Simulation summary

compound & symmetry & method & ⟨d⟩ from the Mg site to its 10 NNs [Å] \\
\hline
Zr4Mg & C2/m & r²SCAN & 3.149 \\